Calculated properties

the calcium lanthanum silicide Ca₂LaSi₆ (space group P6/mmm) was studied in r2SCAN meta-GGA, where its volume equals 20.9 Å³ per atom.

GaGeTe (space group C2/m) (+2.25% uniaxial strain along [100]) was studied in DFT-LDA, where its volume equals 26.9 Å³ per atom.